DFT results

Crystal; Space group; Case; Theory; Result
Sr₂Au₁₇; #166; -; DFT-r2SCAN; "interband part of Im ε(ω) at a photon energy of 3 eV 9.0; interband part of Im ε(ω) at a photon energy of 5 eV 4.9"
IrSn₂; #225; In replacing Sn (InSn), 1 in every 16 substituted; PET-OMAD-S (machine-learned potential); ΔE_sub 0.20 eV
Au₂InBi; #166; -; DFT-r2SCAN; "Au–In nearest-neighbor distance 2.82 angstrom; Au–Bi nearest-neighbor distance 2.96 angstrom"
filled skutterudite LaFe₄P₁₂; -; -; DFT-r2SCAN; total magnetic moment per atom 0.00 μB per atom